Simulation summary

r2SCAN predicts that ZrTiAl6 (P4/mmm) has a unit cell volume of 132.6 Å³ and a number of formula units Z of 1.
r2SCAN+rVV10 predicts that monoclinic NbGaSi22O48 (C2, No. 5) has a unit cell volume of 1810 Å³ and a number of formula units Z of 2.
MS-PBEl predicts that tetragonal InCaSr2N (P4/mmm, No. 123) has a unit cell volume of 143.1 Å³ and a number of atoms in the cell of 5.
r2SCAN gives hexagonal SnFe3Si2 (P6/mmm, No. 191) a unit cell volume of 87.12 Å³, a number of atoms in the cell of 6 and a volume per atom of 14.52 Å³.
r2SCAN+U predicts that rhombohedral CoZnF6 (R-3, No. 148) has a unit cell volume (hexagonal axes, Z = 3) of 270.0 Å³.
r2SCAN+rVV10 gives Cs2OsO4Br2 (P1) a unit cell volume (Z = 1) of 267.4 Å³.
r2SCAN predicts that Ag7Ga2Al2 (Imm2) has a unit cell volume (22 atoms) of 374.7 Å³ and a volume per atom of 17.03 Å³.
r2SCAN gives trigonal TaCa5Sb3O15 (P3m1, No. 156) a unit cell volume of 305.1 Å³, a number of atoms in the cell of 24 and a volume per atom of 12.71 Å³.
r2SCAN predicts that monoclinic GaAs3O9 (P21/c, No. 14) has a unit cell volume (Z = 4) of 768.6 Å³.
PBEsol gives 1T-nickel ditelluride a unit cell volume (Z = 1) of 65.40 Å³ and a volume per atom of 21.80 Å³.
SevenNet-l3i5 (machine-learned potential) gives MnNb2O6 (P42/mnm) a unit cell volume (Z = 2) of 222.1 Å³.
PBEsol gives tetragonal lanthanum nickel borocarbide (I4/mmm, No. 139) a unit cell volume of 136.4 Å³ and a number of atoms in the cell of 12.